{"compound": "TaVC2", "space_group": "P-6m2", "method": "PET-OMat-S (machine-learned potential)", "unit-cell volume (4 atoms) [Å³]": 48.35, "volume per atom [Å³]": 12.09}
{"compound": "Zr6CN5", "space_group": "C2/m", "method": "DFT (PBE)", "unit-cell volume [Å³]": 295.8, "number of atoms in the cell": 24}
{"compound": "SnSi3", "space_group": "P-4m2", "method": "MACE-MPA-0 (machine-learned potential)", "unit-cell volume (4 atoms) [Å³]": 95.91}
{"compound": "CoKO2", "space_group": "No. 122", "method": "r2SCAN+rVV10", "unit-cell volume [Å³]": 228.6, "number of atoms in the cell": 16}
{"compound": "AlNbAs2Cl2", "space_group": "P2/m", "method": "PBE+D3(BJ)", "unit-cell volume (Z = 1) [Å³]": 120.6, "volume per atom [Å³]": 20.10}
{"compound": "NaIn26As26I", "space_group": "R3m", "method": "HSEsol", "unit-cell volume (hexagonal axes, Z = 3) [Å³]": 4538}
{"compound": "HfMgP2", "space_group": "No. 166", "method": "HSE06 hybrid DFT", "unit-cell volume (hexagonal axes, Z = 3) [Å³]": 224.4}
{"compound": "PtTe2", "space_group": "P-3m1", "method": "vdW-DF-cx", "unit-cell volume [Å³]": 75.48, "number of atoms in the cell": 3}
{"compound": "Nb2W2C3N", "space_group": "Fmm2", "method": "DFT (PBE)", "unit-cell volume [Å³]": 349.3, "number of formula units Z": 4, "volume per atom [Å³]": 10.91}
{"compound": "GeS2", "space_group": "No. 122", "method": "DFT-LDA", "remark": "doubtful: it relaxed to a cell whose proportions differ from the given one's by over 8%", "unit-cell volume [Å³]": 260.4, "number of formula units Z": 4}
{"compound": "AsInTeZn", "space_group": "No. 160", "method": "r2SCAN+rVV10", "unit-cell volume (hexagonal axes, Z = 3) [Å³]": 338.2, "volume per atom [Å³]": 28.18}
{"compound": "CdN2Si", "space_group": "No. 166", "method": "r2SCAN meta-GGA", "unit-cell volume (hexagonal axes) [Å³]": 186.8, "number of atoms in the cell": 12}